Formula, Symmetry, Theory, Result
CoNiPdPt, I-4m2, r²SCAN, absolute value of the nuclear quadrupole coupling constant of nickel 12.9 MHz; highest nuclear quadrupole resonance frequency of nickel 6.46 MHz; zz component of the Pd electric-field-gradient tensor in its principal axis system 3.38 ×10²¹ V/m²; ηQ(Pd) 0.00; absolute value of the nuclear quadrupole coupling constant of palladium 53.9 MHz; highest nuclear quadrupole resonance frequency of palladium 16.2 MHz
La₂Ni₄Al₅, Fmmm, r²SCAN, absolute value of the nuclear quadrupole coupling constant of nickel 4.54 MHz; highest nuclear quadrupole resonance frequency of nickel 2.27 MHz